{"formula": "crystalline Ir on amorphous Al2O3", "xc": "r²SCAN", "remark": "a learned potential made the glass", "work function Φ of the detached electrode [eV]": 5.530, "unrelaxed work of separation [J/m²]": 1.315}
{"formula": "Sr/HfSiO4 interface", "xc": "r²SCAN", "remark": "a learned potential made the glass", "work function Φ of the detached electrode [eV]": 2.57}
{"formula": "BaHf/HfO2 interface", "xc": "r²SCAN", "remark": "a learned potential made the glass", "work function Φ of the detached electrode [eV]": 2.456, "unrelaxed work of separation [J/m²]": 2.405}
{"formula": "crystalline Hf3TiN4 on amorphous Al2O3", "xc": "r²SCAN", "remark": "a learned potential made the glass", "work function Φ of the detached electrode [eV]": 4.493, "unrelaxed work of separation [J/m²]": 1.368}
{"formula": "crystalline WN on amorphous ZrO2 with 2 O/nm² between them", "xc": "r²SCAN", "remark": "a learned potential made the glass", "work function Φ of the detached electrode [eV]": 5.050, "unrelaxed work of separation [J/m²]": 3.532}